HSE06 run on monoclinic Ba3OSeS (P21/m) finished: calculated Eg = 2.65 eV
r2SCAN run on orthorhombic Rh4GaSb (Cmcm) finished: DOS at EF with SOC = 0.70 per eV per atom
r2SCAN run on m-zirconia, F interstitial (remark: F_i(+1) can rearrange into a lower defect; the host may rearrange around F_i(0); F_i can rearrange into a lower defect) finished: ε(+1/0) − Ev = -0.06 eV
HSE06+BSE run on Li3TaO4 (Pmn21), at 2.5 GPa finished: lowest direct exciton binding energy = 1.125 eV, EX (lowest bright state) = 4.663 eV, refractive index n at 589 nm with electron-hole interaction = 1.952